First-principles data

RPBE gives the (112) surface plane of LaPdGa3 (space group I4mm) a RPBE-calculated carbon adsorption energy ΔE_C* of 3.12 eV. RPBE gives the (011) surface plane of Tb3Cu4Sn4 (space group Immm) a RPBE-calculated carbon adsorption energy ΔE_C* of 3.23 eV.